First-principles data

1. InSbSe3 (C2/m), temperature: 600, bands: hse06, carriers: electrons, doping: 19: AMSET without the carriers' screening of phonons (r²SCAN's bands fitted to HSE06's, with spin-orbit coupling) AMSET-predicted Seebeck coefficient α at 600 K for 10¹⁹ cm⁻³ electron doping -226 μV/K, n-type PF_max at 600 K calculated with AMSET 3.6 μW/(cm K²), maximum n-type power factor along the best axis at 600 K (AMSET) 5.0 μW/(cm K²), n-type power factor anisotropy at 600 K (AMSET, best-axis peak over worst-axis value at the same doping) 2.5, maximum n-type thermoelectric figure of merit at 600 K for an assumed κL 0.19
2. sulvanite-type copper tantalum selenide: AMSET without the carriers' screening of phonons (r²SCAN's bands fitted to HSE06's, with spin-orbit coupling) AMSET-predicted Seebeck coefficient α at 600 K for 10¹⁹ cm⁻³ electron doping -527 μV/K, Fröhlich scattering rate for electrons in the pristine material at 600 K 21.3 per ps, relative contribution of polar optical phonons to electron scattering in the pure crystal at 600 K 67 %
3. 1T-SnSe2 (P-3m1), temperature: 600, bands: hse06, carriers: electrons, doping: 19: AMSET without the carriers' screening of phonons (r²SCAN's bands fitted to HSE06's, with spin-orbit coupling) AMSET-predicted Seebeck coefficient α at 600 K for 10¹⁹ cm⁻³ electron doping -381 μV/K, n-type PF_max at 600 K calculated with AMSET 24.8 μW/(cm K²), maximum n-type power factor along the best axis at 600 K (AMSET) 28.9 μW/(cm K²), n-type power factor anisotropy at 600 K (AMSET, best-axis peak over worst-axis value at the same doping) 1.8, maximum n-type thermoelectric figure of merit at 600 K for an assumed κL 0.89